{"compound": "La4N2Te2Se", "space_group": "C2/m", "system": "at 600 K", "method": "r2SCAN+rVV10", "lattice thermal conductivity (κ_l) along [100] [W m⁻¹ K⁻¹]": 1.1, "κ_L along b [W m⁻¹ K⁻¹]": 2.2, "c-axis lattice thermal conductivity [W m⁻¹ K⁻¹]": 0.95}
{"compound": "Nd(S2O7)(HSO4)", "space_group": "P21/c", "method": "DFT-r2SCAN", "volume [Å³/atom]": 13.7}
{"compound": "MoSe2", "space_group": "P-6m2", "method": "GW (G0W0 from r2SCAN)", "calculated min. direct gap [eV]": 1.82, "QP renormalization factor Z_VBM": 0.74, "quasiparticle residue at the bottom of the conduction band": 0.75, "calculated band-gap energy (incl. SOC) [eV]": 1.37, "calculated min. direct gap (incl. SOC) [eV]": 1.75, "observed": "MoSe2 (P63/mmc): smallest direct gap 1.42 eV (bulk), band gap 1.1 eV (n-type)"}
{"compound": "BaNiSn3", "space_group": "I4mm", "method": "DFT-r2SCAN", "lightness in the CIE L*a*b* color space": 80, "CIELAB red-green coordinate a*": 2, "CIELAB b*": 1, "CIE 1976 a,b chroma": 2}
{"compound": "Ca5Ir3O12", "space_group": "P-62m", "system": "at 600 K", "method": "DFT-r2SCAN", "remark": "metallic, and in good metals electrons carry most of the heat; the lattice part leaves out scattering by electrons, so may be too high", "a-axis lattice thermal conductivity of a single 100 nm grain [W m⁻¹ K⁻¹]": 1.9, "intragranular κ_lat along the b axis (grain size 100 nm) [W m⁻¹ K⁻¹]": 1.9, "lattice thermal conductivity along the c axis within a single 100 nm grain [W m⁻¹ K⁻¹]": 9.0}
{"compound": "CaAu6Zn6", "space_group": "Immm", "method": "DFT-r2SCAN", "remark": "metallic, and in good metals electrons carry most of the heat", "Pugh's ratio B/G": 4.34, "compressional wave velocity [km/s]": 3.40, "shear sound velocity [km/s]": 1.43, "Debye sound velocity v_D [km/s]": 1.61, "Debye temperature [K]": 188, "minimum lattice thermal conductivity κ_min [W m⁻¹ K⁻¹]": 0.53}
{"compound": "K2F13", "space_group": "P-1", "method": "DFT-r2SCAN", "calculated E_gap [eV]": 1.99}
{"compound": "amorphous Hf95Al5 oxynitride with 14% N", "method": "r2SCAN+rVV10", "remark": "a learned potential made the glass", "vibrational specific heat (harmonic, T = 100 K) [J g⁻¹ K⁻¹]": 0.113, "vibrational specific heat (harmonic, T = 150 K) [J g⁻¹ K⁻¹]": 0.167, "vibrational specific heat (harmonic, T = 200 K) [J g⁻¹ K⁻¹]": 0.210, "vibrational specific heat (harmonic, T = 250 K) [J g⁻¹ K⁻¹]": 0.243, "vibrational specific heat (harmonic, T = 300 K) [J g⁻¹ K⁻¹]": 0.267, "vibrational specific heat (harmonic, T = 400 K) [J g⁻¹ K⁻¹]": 0.298}
{"compound": "SrSeO3", "space_group": "P21/m", "system": "substitutional Li impurity at the Sr site (Li_{Sr}), in the growth environment that most promotes this defect", "method": "r2SCAN with HSE06 band edges", "remark": "further charges may be stable", "ΔE_f(q = 0) with the Fermi energy at the VBM [eV]": 1.76, "ΔE_f(q = -1) with the Fermi energy at the VBM [eV]": 3.04}
{"compound": "Pd3S(001)/AlN(11-20) stack", "method": "r2SCAN+rVV10", "minimum distance across the interface d_min [Å]": 2.12}
{"compound": "NaAg2CeCl8", "space_group": "P2/m", "method": "r2SCAN+rVV10 shifted to the HSE06 gap", "calculated energy difference ΔE (absorption onset minus band gap) [eV]": 0.16, "absorption threshold for vertical transitions at α = 10 μm⁻¹ [eV]": 0.47, "α_direct at λ = 589 nm [per μm]": 22, "ideal solar conversion efficiency of a 0.5 micron thick PV cell without phonon-assisted absorption [%]": 4.4}
{"compound": "cubic CdSe(110)/ZnIn2Te4(100) stack, coincidence cell 2", "method": "r2SCAN+rVV10 with HSE06 band edges", "hole barrier from CdSe into ZnIn2Te4 [eV]": -0.617, "electron barrier from ZnIn2Te4 into CdSe [eV]": -0.673}
{"compound": "monoclinic ZrO2", "space_group": "P21/c", "system": "C on O's site next to La on Zr's site", "method": "DFT-r2SCAN", "remark": "the host may rearrange around C_O–La_Zr(+5); C_O–La_Zr(+5) may not be converged", "(5+/3+) thermodynamic transition level above the valence band edge [eV]": 1.78}
{"compound": "HfO2(210) (polar orthorhombic hafnia structure)–Zn(0001) interface", "method": "r2SCAN+rVV10", "remark": "this method failed a lab check: a work of adhesion's change between two substrates", "interfacial work of separation [J/m^2]": 0.780, "W_adh (upper limit 2 × metal surface energy) [J/m^2]": 0.781, "equilibrium wetting angle θ_eq [°]": 69.3}
{"compound": "Y3ScIr4", "space_group": "P4/mmm", "method": "DFT-r2SCAN", "⟨V_Bader⟩(Y) [Å³]": 13.5, "⟨V_Bader⟩(Sc) [Å³]": 9.8, "⟨V_Bader⟩(Ir) [Å³]": 25.5}
{"compound": "Ag2NiFeF7", "space_group": "Imma", "method": "r2SCAN+U", "hydrostatic pressure coefficient of the energy gap [meV/GPa]": -37.0, "calculated hydrostatic deformation potential of the gap (dE_g/dlnV) [eV]": 3.13, "calculated dE_g^dir/d ln V [eV]": 3.29, "volume scaling exponent of the magnetic moment": 0.05, "incompressibility K [GPa]": 84.5}
{"compound": "Li3NbO4", "space_group": "P2/c", "system": "p-type transport", "method": "HSE06 with spin–orbit coupling", "thermopower S with 1e+18 carriers/cm³ at 900 K [μV K⁻¹]": 861, "thermopower S with 1e+19 carriers/cm³ at 900 K [μV K⁻¹]": 663, "thermopower S with 1e+20 carriers/cm³ at 900 K [μV K⁻¹]": 465, "thermopower S with 1e+21 carriers/cm³ at 900 K [μV K⁻¹]": 271}
{"compound": "Ta3GaC2", "space_group": "P63/mmc", "method": "DFT-r2SCAN", "stiffness matrix element C11 [GPa]": 465, "stiffness matrix element C12 [GPa]": 134, "stiffness matrix element C13 [GPa]": 152, "stiffness matrix element C33 [GPa]": 392, "stiffness matrix element C44 [GPa]": 173}
{"compound": "Y7CoCl12", "space_group": "R-3", "method": "r2SCAN+rVV10", "main component V_zz of the EFG tensor at Co [×10²¹ V/m²]": -0.38, "η of the EFG at Co": 0.00, "magnitude of C_Q(Co) [MHz]": 3.89, "highest zero-field quadrupole resonance frequency of the Co nuclei [MHz]": 0.833}
{"compound": "β-HfNI", "method": "r2SCAN with spin–orbit coupling", "remark": "The undoped crystal's own electrons and holes change the coefficient by 10 μV/K or more up to 10¹⁸ per cm³ at 900 K, and the second set's often at heavier doping and lower temperature too. Those values hang on the gap, and on giving electrons and holes the same relaxation time. r2SCAN usually makes a gap too narrow. HSE06 gives these bands a gap of 1.32 eV", "undoped Seebeck coefficient α at 600 K (scattering rate ∝ DOS) [μV K⁻¹]": 543, "undoped Seebeck coefficient α at 900 K (scattering rate ∝ DOS) [μV K⁻¹]": 319}
{"compound": "R-3m SnSb2Te4(0001) on Pbam Bi2Al4O9(010)", "method": "r2SCAN+rVV10 with HSE06 band edges", "hole barrier from SnSb2Te4 into Bi2Al4O9 [eV]": 1.76, "electron barrier from Bi2Al4O9 into SnSb2Te4 [eV]": -1.88}
{"compound": "MnP-type MoAs", "system": "uniaxial ε_[010] = +1.5%, ε_⊥ = 0", "method": "AM05", "density of states within about 0.2 eV of the Fermi energy [states/eV per atom]": 0.616}
{"compound": "ZrSe3 monolayer supported on VS2", "method": "r2SCAN+rVV10", "work of separation without relaxation [J/m^2]": 0.315, "interlayer spacing at the contact [Å]": 3.30, "contact work function [eV]": 5.67, "VL shift on addition of the two-dimensional layer [eV]": -0.171}
{"compound": "In3Al2BAs6", "space_group": "P3m1", "method": "DFT-r2SCAN", "volume [Å³/atom]": 24.2}
{"compound": "BaPdO3", "space_group": "P63cm", "method": "DFT-HSE06", "calculated min. direct gap [eV]": 3.61, "D_calc [g cm⁻³]": 6.44, "formation energy with respect to competing phases [meV/atom]": -30}
{"compound": "ZnCr2Te4", "space_group": "Fd-3m", "method": "DFT-HSE06", "calculated min. direct gap [eV]": 0.47}
{"compound": "FeOF", "space_group": "Pnma", "method": "r2SCAN+U", "r.m.s. amplitude of vibration of fluorine parallel to the a axis at 298 K [Å]": 0.089, "rms displacement of F along the b axis at 298 K [Å]": 0.093, "rms thermal displacement of F atoms parallel to c at 298 K [Å]": 0.093}
{"compound": "Ti2RhIrAs2", "space_group": "Pm", "system": "substitutional O impurity at the As site (O_{As}), site 1a: 0.37 0 0.12", "method": "DFT-HSE06", "(−/2−) thermodynamic transition level above the valence band edge [eV]": 0.98, "(−/2−) thermodynamic transition level below the conduction band edge [eV]": 0.75, "(2−/3−) thermodynamic transition level above the valence band edge [eV]": 1.38, "(2−/3−) thermodynamic transition level below the conduction band edge [eV]": 0.35}
{"compound": "Ca2IrPdZn", "space_group": "Imm2", "method": "PBEsol with spin–orbit coupling", "electron–phonon mass-enhancement parameter λ": 0.22, "Σλ_ν/λ for the three lowest phonon branches (ν = 1–3) [%]": 38, "T_c [K]": 0.00, "superconducting Tc from anisotropic theory [K]": 0.00, "electronic heat capacity coefficient renormalised by electron-phonon coupling [mJ/(K² mol of formula units)]": 5.6, "density of states at the Fermi level for both spins [per eV per atom]": 0.39}
{"compound": "KHC3O2", "space_group": "P21/c", "method": "DFT-r2SCAN", "hydrostatic pressure coefficient of the energy gap [meV/GPa]": -1.2, "calculated hydrostatic deformation potential of the gap (dE_g/dlnV) [eV]": 0.02, "calculated dE_g^dir/d ln V [eV]": 0.07, "incompressibility K [GPa]": 20.4}
{"compound": "Ni(110)/GaSb(110) stack", "method": "r2SCAN+rVV10", "remark": "this method failed a lab check: work of separation", "interfacial work of separation [J/m^2]": 2.95}
{"compound": "KCdPuCl6", "space_group": "P-31c", "method": "r2SCAN+rVV10", "calculated E_gap [eV]": 1.13}